At the DFT-r2SCAN level, hexagonal Ba3(BO3)(PO4) (space group P6_3mc, No. 186) shows a G-modulus of 28.5 GPa, an E-modulus of 75.1 GPa, a Poisson's ratio ν of 0.32, a density ρ of 4.83 g/cm3, a K of 69.4 GPa and a universal elastic anisotropy index of 0.41. Experiment gives it a density of 4.883 g/cm³ (hexagonal, calculated from X-ray cell).

According to DFT-r2SCAN, hexagonal BaNi2Al3 (space group P6/mmm, No. 191) has a G-modulus of 38 GPa and an E-modulus of 100 GPa.

At the DFT-r2SCAN level, Zr3Ru3Ge2B (space group P-62m) shows a G-modulus of 112 GPa, an E-modulus of 282 GPa, a Poisson's ratio ν of 0.26, a density ρ of 8.79 g/cm3, a K of 196 GPa and a universal elastic anisotropy index of 0.26.

According to DFT-r2SCAN, NaPt2Se3 (space group P63mc) has a G-modulus of 16.7 GPa, an E-modulus of 43.6 GPa, a Poisson's ratio ν of 0.30, a density ρ of 7.84 g/cm3, a K of 31.1 GPa and a universal elastic anisotropy index of 2.4.

According to DFT-r2SCAN, La4Ag2C (space group C2/m) has a G-modulus of 15.9 GPa, an E-modulus of 42.7 GPa, a Poisson's ratio ν of 0.34, a density ρ of 6.67 g/cm3, a K of 44.0 GPa and a universal elastic anisotropy index of 0.68.

According to DFT-r2SCAN, MgSi (space group P21/m) has a G-modulus of 36.3 GPa, an E-modulus of 91.8 GPa, a Poisson's ratio ν of 0.27, a density ρ of 2.30 g/cm3, a K of 63.9 GPa and a universal elastic anisotropy index of 0.33.

According to r2SCAN+U, AgV2(PO4)(P2O7) (space group C2/c) has a G-modulus of 50.3 GPa, an E-modulus of 130 GPa, a Poisson's ratio ν of 0.30, a density ρ of 4.01 g/cm3, a K of 105 GPa and a universal elastic anisotropy index of 0.72.

According to r2SCAN+D4, monoclinic SiTeS (space group P2_1/c, No. 14) has a G-modulus of 6 GPa and an E-modulus of 16 GPa.

At the DFT-r2SCAN level, monoclinic Sc2Si9B36C (space group Cm, No. 8) shows a G-modulus of 139 GPa, an E-modulus of 329 GPa, a Poisson's ratio ν of 0.18, a density ρ of 2.59 g/cm3, a K of 173 GPa and a universal elastic anisotropy index of 0.26.

At the r2SCAN+rVV10 level, trigonal SbSe2 (space group P-3m1, No. 164) shows a G-modulus of 12.6 GPa, an E-modulus of 33.6 GPa, a Poisson's ratio ν of 0.33, a density ρ of 5.83 g/cm3, a K of 26.9 GPa and a universal elastic anisotropy index of 3.8.

According to DFT-r2SCAN, cubic MnCr2Se2S2 (space group F-43m, No. 216) has a G-modulus of 33.1 GPa, an E-modulus of 87.1 GPa, a Poisson's ratio ν of 0.32, a density ρ of 4.53 g/cm3, a K of 79.1 GPa and a universal elastic anisotropy index of 0.26.

According to r2SCAN+rVV10, hexagonal LiI (space group P6_3/mmc, No. 194) has a G-modulus of 13 GPa and an E-modulus of 34 GPa. Experiment gives LiI (NaCl structure, Fm-3m) a shear modulus of 10.89 GPa (polycrystal, 298 K, Voigt-Reuss-Hill average of single-crystal constants, from single-crystal elastic constants) and a Young's modulus of 27.45 GPa (polycrystal, 298 K, Voigt-Reuss-Hill average of single-crystal constants, from single-crystal elastic constants).

According to DFT-r2SCAN, orthorhombic KNa2YSi6O15 (space group Imma, No. 74) has a G-modulus of 38.4 GPa, an E-modulus of 96.8 GPa, a Poisson's ratio ν of 0.26, a density ρ of 2.84 g/cm3, a K of 64.4 GPa and a universal elastic anisotropy index of 0.54.

According to DFT-r2SCAN, cubic LaPtSi (space group P2_13, No. 198) has a G-modulus of 28.4 GPa, an E-modulus of 78.5 GPa, a Poisson's ratio ν of 0.38, a density ρ of 8.94 g/cm3, a K of 113 GPa and a universal elastic anisotropy index of 0.41.

According to DFT-PBEsol, tetragonal CuAuSn (space group I4/mmm, No. 139) has a G-modulus of 35 GPa and an E-modulus of 95 GPa.

According to r2SCAN+rVV10, C12H16NiO2S8 (space group P-1) has a G-modulus of 6.5 GPa, an E-modulus of 16.5 GPa, a Poisson's ratio ν of 0.28, a density ρ of 1.81 g/cm3, a K of 11.5 GPa and a universal elastic anisotropy index of 2.8.

According to DFT-r2SCAN, BaCuGa (space group P213) has a G-modulus of 20 GPa and an E-modulus of 52 GPa.

At the r2SCAN+rVV10 level, AgIn2SbTe2 (space group Cmc21) shows a G-modulus of 13.8 GPa, an E-modulus of 37.0 GPa, a Poisson's ratio ν of 0.34, a density ρ of 5.78 g/cm3, a K of 39.7 GPa and a universal elastic anisotropy index of 0.35.

At the DFT-r2SCAN level, tetragonal AgBiCu2F8 (space group I422, No. 97) shows a G-modulus of 20.3 GPa, an E-modulus of 56.1 GPa, a Poisson's ratio ν of 0.38, a density ρ of 6.14 g/cm3, a K of 75.7 GPa and a universal elastic anisotropy index of 0.65.

At the DFT-r2SCAN level, monoclinic AgMgZnF6 (space group C2/c, No. 15) shows a G-modulus of 27.2 GPa, an E-modulus of 72.7 GPa, a Poisson's ratio ν of 0.34, a density ρ of 4.61 g/cm3, a K of 70.3 GPa and a universal elastic anisotropy index of 0.66.

At the DFT-r2SCAN level, monoclinic SiO2 (space group P2/m, No. 10) shows a G-modulus of 134 GPa and an E-modulus of 334 GPa. When SiO2 (amorphous) is measured, the Young's modulus is 72.4 GPa (fiber). When SiO2 (amorphous, silica glass) is measured, the shear modulus is 31.2 GPa.

At the DFT-r2SCAN level, tetragonal Ca2Ni4PdAs3 (space group P-4m2, No. 115) shows a G-modulus of 35.0 GPa, an E-modulus of 95.4 GPa, a Poisson's ratio ν of 0.36, a density ρ of 6.68 g/cm3, a K of 115 GPa and a universal elastic anisotropy index of 0.53.

According to DFT-r2SCAN, TmAuIn (space group P-62m) has a G-modulus of 44.8 GPa, an E-modulus of 117 GPa, a Poisson's ratio ν of 0.30, a density ρ of 12.1 g/cm3, a K of 96.7 GPa and a universal elastic anisotropy index of 1.7.

According to DFT-r2SCAN, monoclinic Sr2Ir2Si2B (space group C2/m, No. 12) has a G-modulus of 41.7 GPa, an E-modulus of 104 GPa, a Poisson's ratio ν of 0.25, a density ρ of 7.28 g/cm3, a K of 62.0 GPa and a universal elastic anisotropy index of 1.6.